HfSe<sub>2</sub> (R-3m, No. 166) / r2SCAN with spin–orbit coupling (remark: The undoped crystal's own electrons and holes change the coefficient by 10 μV/K or more up to 10¹⁸ per cm³ at 600 K and up to 10¹⁹ at 900 K, and the second set's often at heavier doping and lower temperature too. Those values hang on the gap, and on giving electrons and holes the same relaxation time. r2SCAN usually makes a gap too narrow. HSE06 gives these bands a gap of 0.83 eV) / equilibrium electron-hole pair density of the undoped crystal at 300 K: 6.7e+14 cm^-3 / equilibrium electron-hole pair density of the undoped crystal at 600 K: 3.8e+17 cm^-3 / equilibrium electron-hole pair density of the undoped crystal at 900 K: 4.4e+18 cm^-3
As<sub>2</sub>Be<sub>3</sub>H<sub>3</sub>SbSr<sub>3</sub> (R3, No. 146) / DFT (r2SCAN) / hole conductivity effective mass (directional harmonic mean): 0.764 m0 / highest Γ-point phonon frequency of the simulation cell: 1485 cm^-1 / energy relative to the composition-weighted average of SrBeAsH and SrBeSbH in their P3m1 forms: 8.522 meV per atom
LaSb<sub>3</sub>Sr<sub>3</sub> (Cc, No. 9) / r2SCAN+rVV10 / elastic stiffness constant C<sub>11</sub>: 86.5 GPa / elastic stiffness constant C<sub>12</sub>: 17.8 GPa / elastic stiffness constant C<sub>13</sub>: 17.8 GPa / elastic stiffness constant C<sub>22</sub>: 76.4 GPa / elastic stiffness constant C<sub>23</sub>: 30.9 GPa / elastic stiffness constant C<sub>33</sub>: 72.1 GPa
C<sub>15</sub>H<sub>10</sub>CdO<sub>6</sub> (P2/c, No. 13), oxygen vacancy, 2e (0, 0.51, 0.25), μ<sub>i</sub> from equilibrium with the host's decomposition phases / r2SCAN+rVV10 with HSE06 band edges (remark: further charges may be stable) / formation energy E<sub>f</sub> of the defect with charge +2 for a Fermi level at the top of the valence band: -1.38 eV / formation energy E<sub>f</sub> of the defect with charge 0 for a Fermi level at the top of the valence band: 1.25 eV
BSc<sub>6</sub>Sn<sub>2</sub> (Fm-3m, No. 225) / DFT (r2SCAN) / interband ε<sub>2</sub> at 3 eV: 12 / interband ε<sub>2</sub> at 5 eV: 11
K5AlW6O22 (C2) / DFT (r2SCAN) / enthalpy of formation: -2.44 eV/atom
Ba4ZnInNb2O12 (P4/mmm) / DFT (r2SCAN) / B<sub>0</sub>: 138 GPa
C22H12N4 (P-1), S on N's site, site 2i at 0.39 0.5 0.82, in equilibrium with the phases into which the crystal would decompose / r2SCAN+rVV10 with HSE06 band edges (remark: further charges may be stable) / formation energy with the Fermi level at midgap: 0.62 eV